Task: estimate the r2SCAN meta-GGA result for Mn3Bi in No. 63.
Answer: volume of the conventional unit cell 306.9 Å³ and number of atoms in the cell 16

Q: What does DFT (PBE) give for ZrPd2NiGe4 in No. 6?
A: The volume of the conventional unit cell is 137.5 Å³, the number of formula units Z is 1 and the volume per atom is 17.18 Å³.

Q: What does DFT (PBEsol) give for zinc-blende beryllium monosulfide in No. 216?
A: The volume of the conventional unit cell (Z = 4) is 113.4 Å³ and the volume per atom is 14.17 Å³.

Q: What does r2SCAN meta-GGA give for Cs2PbGeBr6 in P21/m?
A: The volume of the conventional unit cell is 790.2 Å³ and the number of atoms in the cell is 20.

Task: estimate the r2SCAN+rVV10 result for KSnBr2F in No. 11.
Answer: volume of the conventional unit cell (10 atoms) 268.3 Å³

Q: What does PET-MAD-S 1.6+D3(BJ) (machine-learned potential) give for W2S3Se in P21/m?
A: The volume of the conventional unit cell (12 atoms) is 224.6 Å³ and the volume per atom is 18.72 Å³.

Task: estimate the r2SCAN meta-GGA result for FeRh3 in No. 194.
Answer: volume of the conventional unit cell (8 atoms) 107.7 Å³

Q: What does r2SCAN+U give for NaNi3F12 in No. 148?
A: The volume of the conventional unit cell (hexagonal axes, Z = 3) is 559.7 Å³.